Simulation summary

Crystal & Symmetry & System & Functional & Remark & Result \\
\hline
Zr3MgC & Pm-3m, cubic & - & r2SCAN meta-GGA & - & volume 19.4 Å³ per atom \\
Nb9O21(PO4) & I-4 & interstitial Nb & r2SCAN with HSE06 band edges & further charges may be stable; By its imaginary polar vibration the perfect crystal would distort at 0 K, and these numbers are for the undistorted form & unpaired electrons (charge +5) 0.00; unpaired electrons (charge +4) 1 \\
CuLa3SiS7 & P6_3, hexagonal & - & HSE06 hybrid DFT & - & electronic permittivity 6.10; refractive index 2.47; birefringence 0.048; reflectance below the gap 0.179; electronic polarisability 40.9 Å³ per formula unit \\
NiV2O6 & P-1 & - & r2SCAN+U & - & nearest neighbours (V–O) 1.61 Å; nearest neighbours (Ni–O) 1.97 Å \\
costibite CoSbS & Pmn21 & holes & r2SCAN + SOC & The undoped crystal's own electrons and holes change the coefficient by 10 μV/K or more up to 10²⁰ per cm³ at 300 K, up to 10²⁰ at 600 K and up to 10²⁰ at 900 K, and the second set's often at heavier doping and lower temperature too. Those values, of which some even have their sign reversed, hang on the overlap, and on giving electrons and holes the same relaxation time. r2SCAN can close a real gap. HSE06 gives these bands a gap of 0.58 eV & Seebeck coefficient at 900 K (doping 1e+18 per cm³) -8 μV/K; Seebeck coefficient at 900 K (doping 1e+19 per cm³) -4 μV/K; Seebeck coefficient at 900 K (doping 1e+20 per cm³) 28 μV/K; Seebeck coefficient at 900 K (doping 1e+21 per cm³) 78 μV/K \\
La2Au6Sn & P-3m1 & - & r2SCAN meta-GGA & - & volume 22.7 Å³ per atom \\
PdNi3Ti2HfAs4 & Pm, monoclinic & - & HSE06 + SOC & - & undoped Seebeck coefficient with scattering by density of states (300 K) 4 μV/K; undoped Seebeck coefficient with scattering by density of states (600 K) 9 μV/K; undoped Seebeck coefficient with scattering by density of states (900 K) 15 μV/K \\
Co2TaTi3 & P4/mmm, tetragonal & - & r2SCAN meta-GGA & - & bulk modulus 159 GPa \\
Au6PdSc & C2/m, monoclinic & - & r2SCAN meta-GGA & - & unscreened plasma energy of free electrons 4.92 eV; least unscreened plasma energy over polarisations 4.55 eV; plasmonic quality −ε1/ε2 at 633 nm 0.08; sunlight absorbed by an opaque piece 39 %; daylight through a 10 nm film 27 %; width of hyperbolic range 0.00 eV \\
NaKRbP & P6_3mc, hexagonal & - & PET-OMAD-S (machine-learned potential) & - & lowest optical phonon at the zone centre (negative if imaginary) 52.71 cm⁻¹ \\
ZnIrNb & Cmcm, orthorhombic & - & r2SCAN meta-GGA & - & mean Bader charge (Nb) 1.45 e; mean Bader charge (Ir) -1.61 e; mean Bader charge (Zn) 0.16 e \\
Dy12C6I17 & C2/c, monoclinic & - & r2SCAN+rVV10 & - & mean Bader charge (Dy) 1.71 e; mean Bader charge (C) -1.46 e; mean Bader charge (I) -0.69 e \\
A15 Nb3Pb & Pm-3n & - & r2SCAN meta-GGA & - & states at the Fermi level per eV per atom of its element (Nb 4d) 1.68; states at the Fermi level per eV per atom of its element (Pb 6s) 0.031; states at the Fermi level per eV per atom of its element (Pb 6p) 0.40 \\
GaO & Imm2 & +0.5% uniaxial strain along [010] & LAK & - & theoretical band gap 2.08 eV \\
NiTa4N3 & P63/mmc & - & r2SCAN meta-GGA & - & magnetic moment 0.00 μB per atom \\
Ag2MnGaSe4 & I-4 & at 300 K & r2SCAN+rVV10 & metallic, and in good metals electrons carry most of the heat; the lattice part leaves out scattering by electrons, so may be too high & lattice thermal conductivity within one 100 nm grain (a) 0.79 W/(m K); lattice thermal conductivity within one 100 nm grain (b) 0.79 W/(m K); lattice thermal conductivity within one 100 nm grain (c) 0.74 W/(m K) \\
FeSc6P2 & Pmc2_1, orthorhombic & - & r2SCAN meta-GGA & - & magnetic moment 0.27 μB per atom \\
Cu2ScSi2 & I4/mmm, tetragonal & - & r2SCAN meta-GGA & - & reflectance (450 nm) 49 %; reflectance (550 nm) 52 %; reflectance (633 nm) 54 %; reflectance (650 nm) 54 % \\
PtSSe & - & I_Se center in a sheet, 1/12 substitution & r2SCAN meta-GGA & doubtful & work function 5.17 eV \\
Mn2FeRh3 & P4/mmm & - & r2SCAN meta-GGA & - & unscreened plasma energy of free electrons 4.57 eV; least unscreened plasma energy over polarisations 4.45 eV; sunlight absorbed by an opaque piece 41 %; daylight through a 10 nm film 17 %; width of hyperbolic range 0.00 eV; mean interband ε2 from 800 to 2500 nm 27 \\
SrBeHf2N4 & Cmcm & - & r2SCAN meta-GGA & - & energy above hull 0.0 meV/atom; cohesive energy 6.43 eV/atom; density 8.83 g/cm³; formation energy with spin-orbit coupling -1.742 eV/atom \\
Tb3NiGe2 & Pnma & - & r2SCAN meta-GGA & - & field gradient Vzz (Ni) 8.04 ×10²¹ V/m²; field gradient's asymmetry (Ni) 0.41; quadrupole coupling size (Ni) 31.5 MHz; highest NQR line (Ni) 16.2 MHz \\
PdYMg & P6_3/mmc, hexagonal & - & PET-OMat-S (machine-learned potential) & - & formation energy -0.61 eV per atom \\
SnBa2Ge & Amm2, orthorhombic & biaxially strained by +1.5% in the (001) plane & HSE06 hybrid DFT & - & theoretical band gap 0.00 eV \\